DFT results

With r²SCAN, we obtain for AlAuCu2Sc4 (space group #166) a plasma frequency of 3.62 eV, a rms Fermi velocity of 3.87 ×10⁵ m/s, a resistivity times mean free path of 15.4 ×10⁻¹⁶ Ω m², a lowest plasma frequency of 3.14 eV, a highest plasma frequency of 3.84 eV and a resistivity times mean free path along best axis of 13.9 ×10⁻¹⁶ Ω m².
With GGA-PBEsol, we obtain for PtRuSc2 (space group #123) ((100) plane strained biaxially by +3%, remaining dimensions unchanged) (remark: without LO-TO splitting) a top optical phonon of 305 cm⁻¹.
With r²SCAN, we obtain for GdMgAg (space group P-62m) a states at the Fermi level of 0.64 per eV per atom.
With r²SCAN, we obtain for W6Ge (space group #129) a density of 17.32 g/cm³, an energy above competing phases of 92 meV/atom, a cohesive energy of 7.29 eV/atom and a states at Fermi level of 0.43 per eV per atom.
Calculations on TiCrGaC (space group P-6m2) with r²SCAN yield a mean Bader basin volume (Ti) of 9.6 Å³, a mean Bader basin volume (Cr) of 10.0 Å³, a mean Bader basin volume (Ga) of 19.7 Å³ and a mean Bader basin volume (C) of 11.4 Å³.
Calculations on Al5As3Se3 (space group Pmm2) with PBEsol, with HSE06's band energies yield a momentum relaxation time of holes of 5 fs, a hole mobility from full matrix elements, along the best axis of 21 cm²/(V s), a size of the Seebeck coefficient with 10¹⁸ holes per cm³, by that model of 530 μV/K, a holes' density-of-states mass on HSE06's bands of 2.37 mₑ, a weighted electron mobility, the mobility times the density-of-states mass to the power 3/2 of 77 cm²/(V s) and a weighted hole mobility, the mobility times the density-of-states mass to the power 3/2 of 31 cm²/(V s).
With r²SCAN, we obtain for CoNi2Cu (space group R3m) a nearest neighbours (Co–Ni) of 2.45 Å, a nearest neighbours (Cu–Cu) of 2.47 Å and a nearest neighbours (Ni–Ni) of 2.47 Å.
With r2SCAN+U, we obtain for U2CeK3O9 (space group #156) a nearest neighbours (U–O) of 2.06 Å, a nearest neighbours (Ce–O) of 2.21 Å and a nearest neighbours (K–O) of 3.04 Å.
Calculations on Hf6FeGe2 (space group P-62m) with r²SCAN yield a states at the Fermi level per eV per atom of its element (Hf 5d) of 0.88, a states at the Fermi level per eV per atom of its element (Fe 3d) of 0.97, a states at the Fermi level per eV per atom of its element (Ge 4s) of 0.010 and a states at the Fermi level per eV per atom of its element (Ge 4p) of 0.14.
With r2SCAN+rVV10, we obtain for HgNaCl3 (space group #62) a computed least direct gap of 3.18 eV and a computed band gap with spin-orbit coupling of 3.02 eV.
With GGA-PBEsol, we obtain for Pt5ScSb (space group #123) (under 1.5 GPa) a volume of 17 Å³ per atom.
With r²SCAN, we obtain for SrCaZn2Cl8 (space group I-4) (+5.4% shear strain between [001] and [110]) a static permittivity of 9.
With r2SCAN+rVV10, we obtain for IrFeTaTi (space group #216) a density of states within about 0.2 eV of the Fermi level of 0.610 states/eV per atom, a mean Fermi velocity of 3.549 10⁵ m/s, a spin polarisation near the Fermi level of 46.65 % and a largest spin moment on one atom of 2.054 μB.
Calculations on In4SnTe4 (space group Pa-3) with DFT-LDA yield an energy of formation of -0.3 eV per atom.
With r²SCAN, we obtain for Ga4Cu2Ti3 (space group #12) a mean interband ε2 from 800 to 2500 nm of 31.
With r2SCAN + spin-orbit coupling, we obtain for VFe9Al2 (space group P4/mmm) a magnetic anisotropy constant of -0.59 MJ/m³, a magnetic anisotropy energy of -0.053 meV per magnetic atom and a spin magnetisation of 1.55 T.
With PBEsol+DMFT, we obtain for TiSrO3 (space group #148) a largest lasting moment of a d shell in the paramagnet of 0.010 μB and a largest instantaneous moment of a d shell of 1.165 μB.
Calculations on ordered ScIn0.5Al0.5 (space group #139) with r²SCAN yield a colour CIELAB (L*) of 75, a colour CIELAB (a*) of 1, a colour CIELAB (b*) of 0.00 and a colour CIELAB (C*) of 1.
With r2SCAN+U, we obtain for CrLaF6 (space group #225) an energy above hull of 85 meV/atom and a density of 3.32 g/cm³.
Calculations on amorphous silicon tantalum lanthanum oxide (Si0.6Ta0.25La0.15O2.05) with a learned potential yield a density of 4.099 g/cm³, a number density of 65.085 atoms/nm³ and a mean coordination of the cations of 4.777.
Calculations on a V_O center in fluoborite (Mg3BO3F3) with r2SCAN with HSE06 band edges (remark: further charges may be stable) yield a zero phonon line (hole capture at charge 0) of 3.95 eV, a relaxation energy (hole capture at charge 0) of 1.87 eV, a mean phonon energy (hole capture at charge 0) of 85 meV, a lower bound on the Huang Rhys factor (hole capture at charge 0) of 21.9, a classical barrier to nonradiative capture (hole capture at charge 0) of 0.58 eV and an emission peak if radiative (hole capture at charge 0) of 2.08 eV.
Calculations on Pb3SnCaS5 (space group #44) with PET-MAD-S 1.6 (machine-learned potential) yield an energy of formation of -1.0 eV per atom.
Calculations on interstitial La (La_i) diffusion in GaN (q=+3) with r²SCAN (remark: In r2SCAN a form with the displaced host atom further from the guest, or the host further rearranged, lies up to 0.8 eV below the lowest compact form; this method missed its lab check) yield a migration barrier (within the (0 0 1) plane) of 0.86 eV.
With r²SCAN, we obtain for LiLuPt3Be13 (space group P3m1) an energy of formation of -0.5 eV per atom.
Calculations on TiPdF6 (space group #148) (at T = 600 K) with r²SCAN yield a frequency below which heat is carried (50%) of 48 cm-1 and a frequency below which heat is carried (90%) of 151 cm-1.
Calculations on Hf6MoFe5 (space group Cmmm) with r²SCAN yield a magnetisation of 0.12 T and a spin polarisation at Fermi level of -54 %.
With r2SCAN+rVV10 with HSE06 band edges, we obtain for a V_Cd center in Cd2MgSe2S (space group #36) (growth conditions giving the lowest defect formation energy) a formation energy with Fermi level at valence band top (charge +4) of 2.06 eV, a formation energy with Fermi level at valence band top (charge +3) of 1.34 eV, a formation energy with Fermi level at valence band top (charge +2) of 1.09 eV, a formation energy with Fermi level at valence band top (charge +1) of 2.11 eV, a formation energy with Fermi level at valence band top (charge 0) of 2.58 eV and a formation energy with Fermi level at valence band top (charge -1) of 3.13 eV.
With DFT-LDA, we obtain for delafossite CoPdO2 a lowest optical phonon at the zone centre (negative if imaginary) of 160.6 cm⁻¹.
Calculations on ordered KMg0.5Zn0.5F3 (space group #123) with r²SCAN yield a hole mass (in the ab plane) of 9.8 m_e and a hole mass (along c) of 0.84 m_e.
Calculations on ordered SnS0.5Se0.5 (space group #160) with HSE yield a computed smallest direct gap of 1.194 eV.
With HSE, we obtain for OsReTaTi (space group #216) a computed band gap of 0.0 eV.
With r²SCAN, we obtain for Mo2Zr2C3 (space group #12) an elastic constant (C11) of 323 GPa, an elastic constant (C12) of 122 GPa, an elastic constant (C13) of 196 GPa, an elastic constant (C22) of 407 GPa, an elastic constant (C23) of 98.9 GPa and an elastic constant (C33) of 435 GPa.